Calculated properties

Task: estimate the HSE06 result for PbPtTh (space group F-43m).
Answer: theoretical band gap 0.5 eV

Q: What does GGA-PBEsol give for AlIrTi2 (space group P4/mmm)?
A: The theoretical band gap is 0.0 eV.

Task: estimate the B3LYP result for HfCs2O3 (space group Cmcm).
Answer: theoretical band gap 5.5 eV

Task: estimate the r²SCAN result for Hg3O5S (space group Cm) (no spin).
Answer: theoretical band gap 2.3 eV

Q: What does HSE06 give for AgYO2 (space group P63/mmc)?
A: The theoretical band gap is 3.9 eV.

Task: estimate the r2SCAN+rVV10 result for AlBaGeF (space group P4/nmm).
Answer: theoretical band gap 0.0 eV

Task: estimate the DD-r2SCANH with spin-orbit coupling result for Bi2O3 (space group P-3m1).
Answer: theoretical band gap 1.9 eV
Measurements on Bi2O3 (P21/c) find a band gap of 2.8 eV (approximate).

Task: estimate the HSE06 result for hexagonal bromide of Millon's base.
Answer: theoretical band gap 2.1 eV

Task: estimate the GGA-PBEsol result for Cu2SrO4 (space group Ibam).
Answer: theoretical band gap 0.4 eV

Task: estimate the HSE06 result for AlAg2BS4 (space group I-4).
Answer: theoretical band gap 3.2 eV

Task: estimate the r2SCAN+rVV10 result for CaPdN (space group P4/mmm).
Answer: theoretical band gap 0.0 eV

Q: What does r²SCAN give for B3Sb2As (space group Imm2)?
A: The theoretical band gap is 0.8 eV.

Q: What does HSE06 give for (HF)4(ClF) (space group Cm)?
A: The theoretical band gap is 5.5 eV.

Q: What does HSE06 give for Sr2ZnP2 (space group Pmmn)?
A: The theoretical band gap is 1.1 eV.

Task: estimate the DD-r2SCANH with spin-orbit coupling result for SrLiAs (space group Pnma).
Answer: theoretical band gap 2.0 eV

Task: estimate the HSE06 result for B1 common salt.
Answer: theoretical band gap 6.5 eV
In experiments on NaCl (Fm-3m), the band gap is 8.5 eV (NaCl structure, approximate value).